DFT results

- SrNb8O14 (Pbam), S_i: r²SCAN (remark: with the framework broken) interstitial sulfur binding energy -1.89 eV